Simulation summary

Task: estimate the r2SCAN result for Ca2IrAl3 (space group P63/mmc).
Answer: elastic constant (C11) 143 GPa, elastic constant (C12) 37.5 GPa, elastic constant (C13) 50.9 GPa, elastic constant (C33) 203 GPa and elastic constant (C44) 67.2 GPa

Task: estimate the phonons alone in r2SCAN, at 300 K result for Nb2B3 (space group Cmcm, No. 63).
Answer: mean free path of electrons at 300 K in r2SCAN, with any correction for spin-orbit coupling 9.8 nm and phonon-limited resistivity at 300 K in r2SCAN, with any correction for spin-orbit coupling 11.90 μΩ cm

Task: estimate the r2SCAN result for recoil-free γ-ray resonance absorption by ruthenium-99 in NiRu3Ga4 (space group Pmmm, No. 47).
Answer: mean isomer shift against Ru metal -0.60 mm/s

Q: What does PBEsol give for the (1 0 0) surface of Li2AgAsS4 (space group I-42m, No. 121) (13.9 Å thin film)?
A: The surface electron affinity is 4.6 eV.

Task: estimate the r2SCAN result for Sr2Pd6BiP (space group Pmmn, No. 59).
Answer: resistivity times mean free path along worst axis 90.9 ×10⁻¹⁶ Ω m²

Q: What does r2SCAN give for Ba2Ga3Te6O16F5 (space group P4/mbm, No. 127)?
A: The electrons per atom (filled shells, Te 5s) is 1.4, the band centre from the valence band top (filled shells, Te 5s) is -7.86 eV, the electrons per atom (filled shells, Te 5p) is 1.9, the band centre from the valence band top (filled shells, Te 5p) is -3.84 eV, the electrons per atom (filled shells, O 2p) is 5.0 and the band centre from the valence band top (filled shells, O 2p) is -2.28 eV.

Task: estimate the r2SCAN result for EuCuSn2 (space group Cmcm, No. 63).
Answer: shear modulus 31.2 GPa, Young's modulus 79.8 GPa, Poisson ratio 0.28, density 7.70 g/cm³, hydrostatic bulk modulus 58.8 GPa and universal anisotropy index 0.31

Task: estimate the LDA result for WNi2 (space group Immm, No. 71).
Answer: density of states within about 0.2 eV of the Fermi level 0.588 states/eV per atom and mean Fermi velocity 4.253 10⁵ m/s

Q: What does SG4 give for Ag3In2GaSe6 (space group C2/m, No. 12)?
A: The formation energy is -0.3 eV/atom.

Q: What does r2SCAN give for Lu2ZrO5 (space group C2/c, No. 15)?
A: The density is 7.90 g/cm³, the energy above competing phases is 66 meV/atom and the cohesive energy is 7.33 eV/atom.

Task: estimate the r2SCAN+rVV10 result for C18H16BrS8 (space group P-1, No. 2).
Answer: reflectance (450 nm) 18 %, reflectance (550 nm) 17 %, reflectance (633 nm) 15 % and reflectance (650 nm) 16 %

Task: estimate the HSE06 result for CdZn2Ga (space group P4/mmm, No. 123) (with the lattice vectors of AuZn2Ga).
Answer: calculated band gap 0.0 eV